First-principles data

Formula & Symmetry & Theory & Result \\
\hline
Zn4MnS5 & P3m1 & r²SCAN & vibrational free energy (50 K) 39 meV/atom; vibrational free energy (100 K) 35 meV/atom; vibrational free energy (200 K) 19 meV/atom; vibrational free energy (600 K) -129 meV/atom; vibrational free energy (1000 K) -349 meV/atom \\
V$_{5}$Al$_{2}$C$_{3}$ & R$\bar{3}$m & r²SCAN & vibrational free energy (50 K) 73 meV/atom; vibrational free energy (100 K) 73 meV/atom; vibrational free energy (200 K) 67 meV/atom; vibrational free energy (298 K) 54 meV/atom; vibrational free energy (600 K) -19 meV/atom; vibrational free energy (1000 K) -172 meV/atom \\
CaW2O6 & C2/m & r²SCAN+U & vibrational free energy (50 K) 68 meV/atom; vibrational free energy (100 K) 66 meV/atom; vibrational free energy (200 K) 56 meV/atom; vibrational free energy (298 K) 39 meV/atom; vibrational free energy (600 K) -48 meV/atom; vibrational free energy (1000 K) -219 meV/atom \\
Zn$_{3}$(AsO$_{4}$)$_{2}$·4H$_{2}$O & P$\bar{1}$ & r²SCAN & vibrational free energy (50 K) 149 meV/atom; vibrational free energy (100 K) 148 meV/atom; vibrational free energy (200 K) 140 meV/atom; vibrational free energy (298 K) 127 meV/atom; vibrational free energy (600 K) 58 meV/atom; vibrational free energy (1000 K) -80 meV/atom \\